First-principles data

Q: What does DFT-r2SCAN give for a random solid solution of Al₀.₂₅₄Rh₀.₇₄₆ in Fm3̄m?
A: The E_f is -0.45 eV/atom.